Calculated properties

With r²SCAN, we obtain for chalcopyrite BeGeP2 (at 300 K) an ω at 50% κ_ph accumulation (100 nm grains) of 110 cm^-1 and an ω at 90% κ_ph accumulation (100 nm grains) of 282 cm^-1.

With r2SCAN+rVV10, we obtain for RhAuBi6 (R-3) an unscreened free-carrier plasma energy ħω_p of 4.39 eV, a minimum unscreened plasma energy over polarizations of 3.68 eV, a lowest volume plasmon energy E_p of 14.36 eV, a negative of the ratio of the real to the imaginary part of the permittivity at 633 nm of 0.64, an α_s (opaque sample) of 28 % and a visible transmittance T_vis at a film thickness of 10 nm of 18 %.

Calculations on hole-type charge carriers in SrIn2 (P63/mmc) with r2SCAN with spin–orbit coupling (remark: The undoped crystal's own electrons and holes change the coefficient by 10 μV/K or more up to 10²⁰ per cm³ at 300 K, up to 10²⁰ at 600 K and up to 10²⁰ at 900 K, and the second set's often at heavier doping and lower temperature too. Those values, of which some even have their sign reversed, hang on the overlap, and on giving electrons and holes the same relaxation time. r2SCAN can close a real gap. HSE06 gives these bands no gap) yield a S (600 K, doping 1e+18 cm⁻³) of -44 uV/K, a S (600 K, doping 1e+19 cm⁻³) of -44 uV/K, a S (600 K, doping 1e+20 cm⁻³) of -35 uV/K and a S (600 K, doping 1e+21 cm⁻³) of 32 uV/K.

Calculations on Hf4ZnGa11 (P4mm) with r²SCAN yield a gallium 4p occupation number per atom of 2.1 and a centre of gravity of the occupied Ga 4p states with respect to the Fermi energy of -4.07 eV.

Calculations on K3Np(PO4)2 (P21/m) with r2SCAN+U yield a m(Np) of 3.48 μB.

Calculations on Sc2WB6 (R-3m) (temperature: 600, bands: hse06, doping: 20) with Boltzmann transport with scattering in proportion to the density of states (r2SCAN's bands fitted to HSE06's, with spin-orbit coupling) yield a Seebeck coefficient at 600 K and an electron concentration of 10²⁰ cm⁻³ with a scattering rate proportional to the density of states of -31 uV/K and a p-type Seebeck coefficient S (10²⁰ cm⁻³, 600 K, DOS-proportional scattering) of -34 uV/K.

With r²SCAN, we obtain for Li5SbS3I2 (Pnnm) an I 5p-band center vs. VBM (occupied states) of -1.52 eV.

With r²SCAN, we obtain for Cu3Ag2Au2 (C2/m) a shear modulus of 30.2 GPa, a modulus of elasticity of 84.4 GPa, a transverse contraction ratio of 0.40, a density ρ of 12.7 g/cm³, a bulk modulus of elasticity of 134 GPa and a universal elastic anisotropy index of 2.6.

With r²SCAN, we obtain for ScPd5Ga (P4/mmm) an average interband contribution to Im(ε) in the 800–2500 nm range of 21.

With r2SCAN+rVV10, we obtain for K2YbMgBi2 (P-4m2) (at 300 K) a frequency below which phonons contribute 50% of κ_L of 24 cm^-1 and a frequency below which phonons contribute 90% of κ_L of 56 cm^-1.

With r2SCAN+U, we obtain for NaAgCuF5 (P-1) an E_above_hull of 35 meV/atom and a density ρ of 4.55 g/cm³.

With r2SCAN+rVV10, we obtain for K2CoSe2 (Ibam) a B/G of 2.42, a compressional wave velocity of 3.48 km s⁻¹, a transverse acoustic velocity of 1.79 km s⁻¹, an average sound velocity of 2.01 km s⁻¹, a Debye temperature θ_D of 197 K and a theoretical minimum κ_L of 0.42 W/m·K.

Calculations on CaCo4As12 (Im-3) with HSE06 yield a maximum magnitude of the atomic-sphere moment μ(Co) of 0.75 μB.

With r²SCAN, we obtain for TiNiPdZn (I-4m2) a reflectance dip wavelength of 420 nm and a reflectance at the local minimum of the reflection spectrum of 50 %.

With r2SCAN+U+rVV10, we obtain for TlMnNpCl6 (P-31c) a magnitude of the Mn spin magnetic moment with spin-orbit coupling of 4.49 μB, a magnitude of the Np spin magnetic moment with spin-orbit coupling of 3.55 μB and a net spin moment with SOC of 1.11 μB per formula unit.

Calculations on SrF4 (C2/m) with r2SCAN with spin–orbit coupling yield a r2SCAN gap with SOC of 2.46 eV.

With r2SCAN with spin–orbit coupling, we obtain for hole-type charge carriers in BaSr5S6 (C2/m) a maximum PF/τ at 300 K of 14 ×10¹⁰ W/(m K² s), a maximum PF/τ at 600 K of 37 ×10¹⁰ W/(m K² s) and a maximum PF/τ at 900 K of 53 ×10¹⁰ W/(m K² s).

Calculations on CrV2(PO4)3 (C2/c) with HSE06 yield a computed bandgap of 2.3 eV.

Calculations on HfTiN (Cmmm) with r²SCAN yield a magnetization M of 0.0 μB per atom.

Calculations on Nb2V2W (Cmcm) with r²SCAN yield a C44 of 72.3 GPa, a C55 of 63.0 GPa and a C66 of 39.3 GPa.

With r2SCAN+rVV10, we obtain for C12H16CdK2N12O16 (C2/m) a B/G of 3.37, a compressional wave velocity of 4.44 km s⁻¹, a transverse acoustic velocity of 2.05 km s⁻¹, an average sound velocity of 2.30 km s⁻¹, a Debye temperature θ_D of 322 K and a theoretical minimum κ_L of 1.0 W/m·K.

Calculations on Sc3IrGe3 (Pnma) with r²SCAN yield a scandium 3d occupation number per atom of 1.9, a centre of gravity of the occupied Sc 3d states with respect to the Fermi energy of -2.13 eV, an iridium 5d occupation number per atom of 8.1, a centre of gravity of the occupied Ir 5d states with respect to the Fermi energy of -3.23 eV, a germanium 4s occupation number per atom of 1.4 and a centre of gravity of the occupied Ge 4s states with respect to the Fermi energy of -9.44 eV.

Calculations on UHg2 (P6/mmm) (+3.6% biaxial strain in the (0001) plane, other dimensions held) with r²SCAN (remark: doubtful; without LO-TO splitting) yield a highest Γ-point phonon frequency of 91 cm^-1.

Calculations on TiNb2C3 (Immm) with isotropic Eliashberg theory in r2SCAN yield a r2SCAN superconducting transition temperature from isotropic Eliashberg theory including any spin-orbit correction of 7.4 K.

With r2SCAN+rVV10, we obtain for C12H12N4S2 (P-1) a formation energy per atom of 0.0 eV per atom.

Calculations on LaPd4In8 (I4/mmm) with r²SCAN yield an unscreened free-carrier plasma energy ħω_p of 4.34 eV, a minimum unscreened plasma energy over polarizations of 4.13 eV, a lowest volume plasmon energy E_p of 12.00 eV, a negative of the ratio of the real to the imaginary part of the permittivity at 633 nm of 0.27, an α_s (opaque sample) of 37 % and a visible transmittance T_vis at a film thickness of 10 nm of 22 %.

With HISS, we obtain for TiRu3 (P63/mmc) (remark: without LO-TO splitting) a highest Γ-point phonon frequency of 249 cm^-1.

With the study of adsorption in HSE06 (starting from r2SCAN's structures), we obtain for a (11-20)-oriented surface of AlSiCN (P3m1) a hydrogen adsorption energy calculated with the HSE06 hybrid functional of -0.69 eV.

Calculations on Al2TiI6Br2 (C2/m) with r2SCAN+U+rVV10 yield a magnitude of the Ti spin magnetic moment with spin-orbit coupling of 1.64 μB.

Calculations on Hf2CrGe2 (P4/mbm) with r²SCAN yield a magnitude of the Cr spin magnetic moment with spin-orbit coupling of 2.78 μB.

Calculations on SrBeF4 (P21/c) with r²SCAN yield a size of the Be NMR quadrupolar coupling C_Q of 0.122 MHz and a highest pure quadrupole resonance frequency of beryllium of 0.062 MHz.

Calculations on Sr2Rh3Zn (R-3m) with r²SCAN yield a spectral reflectance R(λ) at 450 nm of 52 %, a spectral reflectance R(λ) at 550 nm of 57 %, a spectral reflectance R(λ) at 633 nm of 59 % and a spectral reflectance R(λ) at 650 nm of 60 %.